DFT results

Calculations on NpRb$_{4}$F$_{10}$ (space group I4/m) with r2SCAN+U yield a magnetisation of 0.039 T and a spin polarisation at Fermi level of 100 %.
With r2SCAN+rVV10, we obtain for MoNb$_{2}$Te$_{2}$Se$_{4}$ (space group R3m) a magnetisation of 0.093 T and a spin polarisation at Fermi level of -54 %.
With r2SCAN meta-GGA, we obtain for TaWO6 (space group Fm-3m) a magnetisation of 0.10 T and a spin polarisation at Fermi level of -99 %.
Calculations on PtPd$_{6}$Fe$_{3}$ (space group P2$_{1}$/m) with r2SCAN meta-GGA yield a magnetisation of 0.99 T and a spin polarisation at Fermi level of -50 %.
Calculations on RhLi$_{4}$SiO$_{6}$ (space group C2) with r2SCAN meta-GGA yield a magnetisation of 0.12 T.
Calculations on MoAgRbCl$_{6}$ (space group P312) with r2SCAN+U+rVV10 yield a magnetisation of 0.086 T.
Calculations on Cr$_{2}$TlCl$_{6}$ (space group P2$_{1}$/m) with r2SCAN+U+rVV10 yield a magnetisation of 0.34 T and a spin polarisation at Fermi level of 100 %.
With r2SCAN meta-GGA, we obtain for GaZnPdMn (space group F-43m) a magnetisation of 0.81 T and a spin polarisation at Fermi level of -19 %.
With r2SCAN+rVV10, we obtain for Rb2La2PaS6 (space group C2/m) a magnetisation of 0.033 T.
Calculations on Ca$_{5}$Ge$_{3}$F (space group I4/mcm) with r2SCAN meta-GGA yield a magnetisation of 0.048 T and a spin polarisation at Fermi level of -39 %.
Calculations on Y5Ni2Pd (space group I4/mcm) with r2SCAN meta-GGA yield a magnetisation of 0.038 T and a spin polarisation at Fermi level of 12 %.
Calculations on C$_{20}$H$_{40}$CuN$_{6}$O$_{8}$ (space group P-1) with r2SCAN+rVV10 yield a magnetisation of 0.019 T.